Simulation summary

With DFT-PBEsol, we obtain for NiFe2Se4 (C2/m) a volume of the unit cell (14 atoms) of 217.0 Å³.
Calculations on Ba4CrF10 (I4) with r²SCAN+U yield a volume of the unit cell of 602.4 Å³ and a number of formula units Z of 2.
With SevenNet-0 (machine-learned potential), we obtain for SbAgF4 (R-3m) a volume of the unit cell (hexagonal axes, 18 atoms) of 281.9 Å³.
Calculations on NbSi$_{7}$C$_{8}$ (P3m1) with PET-MAD-S 1.6 (machine-learned potential) yield a volume of the unit cell (16 atoms) of 173.2 Å³.
Calculations on Br2CsFHRb3 (Pm, #6) with DFT-r2SCAN yield a volume of the unit cell (Z = 1) of 270.4 Å³.
Calculations on Lu3C2 (P-3m1) with DFT-PBEsol yield a volume of the unit cell (5 atoms) of 91.13 Å³.
Calculations on Sc4Mg (I4/mmm) with DFT-r2SCAN yield a volume of the unit cell (Z = 2) of 246.7 Å³.
Calculations on gold(III) phosphate (AuPO$_{4}$) (I$\bar{4}$) with DFT-HSE06 yield a volume of the unit cell of 152.0 Å³, a number of formula units Z of 2 and a volume per atom of 12.67 Å³.
Calculations on Zn3Al14O24 (I-4m2) with DFT-HSE06 yield a volume of the unit cell (Z = 2) of 768.3 Å³.
With PET-OMat-S (machine-learned potential), we obtain for Sb2Te2Se (P21/m) a volume of the unit cell (10 atoms) of 325.3 Å³.
Calculations on BiSb3S2Se4 (Pm) with PET-OMat-S+D3(BJ) (machine-learned potential) yield a volume of the unit cell of 260.9 Å³ and a number of formula units Z of 1.
With r²SCAN+rVV10, we obtain for 3R graphite (carbon) a volume of the unit cell (hexagonal axes) of 52.44 Å³ and a number of atoms in the cell of 6.
Calculations on InBS$_{3}$ (Cc) with r²SCAN+rVV10 yield a volume of the unit cell (Z = 4) of 388.0 Å³.
With DFT-r2SCAN, we obtain for Ti2RuCN2 (Imm2) a volume of the unit cell of 118.5 Å³ and a number of formula units Z of 2.
Calculations on NbBSe (R$\bar{3}$m) with r²SCAN+D3(BJ)-ATM yield a volume of the unit cell (hexagonal axes) of 272.9 Å³, a number of formula units Z of 6 and a volume per atom of 15.16 Å³.
With PET-OMat-S (machine-learned potential), we obtain for La$_{3}$Sb$_{2}$S (P$\bar{3}$m1) a volume of the unit cell (6 atoms) of 190.0 Å³.
With r²SCAN+U+rVV10, we obtain for NiHfBr$_{6}$ (P$\bar{3}$1c) a volume of the unit cell of 454.1 Å³ and a number of formula units Z of 2.
Calculations on Sn$_{5}$Ge$_{3}$Pb$_{4}$ (P3m1) with MACE-MPA-0 (machine-learned potential) yield a volume of the unit cell of 416.6 Å³, a number of atoms in the cell of 12 and a volume per atom of 34.71 Å³.
With r²SCAN+D3(BJ)-ATM, we obtain for Ba2Ta2O7 (Imma) a volume of the unit cell (44 atoms) of 648.5 Å³.
With DFT-r2SCAN, we obtain for Mg$_{6}$Pt$_{3}$Sn (P4/mmm) a volume of the unit cell (Z = 1) of 179.1 Å³ and a volume per atom of 17.91 Å³.
With DFT-HSE06, we obtain for Rb3W2O8 (C2/m) a volume of the unit cell (26 atoms) of 515.6 Å³ and a volume per atom of 19.83 Å³.
Calculations on VAl$_{8}$ (I4/mmm) with DFT-r2SCAN yield a volume of the unit cell of 282.1 Å³, a number of atoms in the cell of 18 and a volume per atom of 15.67 Å³.
With DFT-r2SCAN, we obtain for H4FeO2Cl2 (C2/m) a volume of the unit cell of 220.7 Å³, a number of atoms in the cell of 18 and a volume per atom of 12.26 Å³.
With OFR2, we obtain for CrRh$_{5}$ (Cmmm) a volume of the unit cell of 158.4 Å³ and a number of formula units Z of 2.
Calculations on Cu2MnInSe4 (I-42m) with DFT-r2SCAN yield a volume of the unit cell of 374.2 Å³ and a number of atoms in the cell of 16.
Calculations on W18O49 (P2/m) with DFT-PBEsol yield a volume of the unit cell of 881.7 Å³, a number of atoms in the cell of 67 and a volume per atom of 13.16 Å³.
With DFT-PBEsol, we obtain for CdPbO$_{2}$ (P2$_{1}$/m) a volume of the unit cell (8 atoms) of 149.6 Å³.
Calculations on BaIrNiZn (R3m) with HSE12+SOC yield a volume of the unit cell (hexagonal axes) of 262.7 Å³, a number of atoms in the cell of 12 and a volume per atom of 21.89 Å³.
Calculations on Mn$_{5}$Ti$_{3}$Ge$_{2}$O$_{20}$ (P2/m) with r²SCAN+U yield a volume of the unit cell (Z = 1) of 288.6 Å³ and a volume per atom of 9.620 Å³.
Calculations on Fe$_{3}$Al$_{2}$Si$_{3}$ (P$\bar{1}$) with DFT-r2SCAN yield a volume of the unit cell (16 atoms) of 191.4 Å³ and a volume per atom of 11.96 Å³.
With r²SCAN+U, we obtain for SrCoGe2O6 (C2/c) a volume of the unit cell (Z = 4) of 504.4 Å³.
With DFT (LDA), we obtain for Cd$_{2}$AlNO$_{2}$ (Cmc2$_{1}$) a volume of the unit cell of 322.9 Å³, a number of atoms in the cell of 24 and a volume per atom of 13.45 Å³.